* intermetallic ZrNb4Mn5 (P4/mmm, No. 123): DFT (r2SCAN) real part of the relative permittivity at 633 nm 3.1, imaginary part of the dielectric function at 633 nm 31
* intermetallic Sr2Ni2Rh (Immm, No. 71): DFT (r2SCAN) real part of the relative permittivity at 633 nm -0.68, imaginary part of the dielectric function at 633 nm 16
* UAsSe (P4/nmm): DFT (r2SCAN) real part of the relative permittivity at 633 nm 1.3, imaginary part of the dielectric function at 633 nm 5.2
* calcium gold aluminum germanide (Ca2Au3AlGe4) (P-4m2, No. 115): DFT (r2SCAN) real part of the relative permittivity at 633 nm 4.2, imaginary part of the dielectric function at 633 nm 20
* BaCa2La (R3m): DFT (r2SCAN) real part of the relative permittivity at 633 nm -6.6, imaginary part of the dielectric function at 633 nm 15
* intermetallic LiScPdIn (F-43m, No. 216): DFT (r2SCAN) real part of the relative permittivity at 633 nm 3.4, imaginary part of the dielectric function at 633 nm 20
* Mo3C2 (R-3c): DFT (r2SCAN) real part of the relative permittivity at 633 nm -2.0, imaginary part of the dielectric function at 633 nm 28
* CaHfSb2 (R-3m): r2SCAN+rVV10 real part of the relative permittivity at 633 nm 0.66, imaginary part of the dielectric function at 633 nm 9.6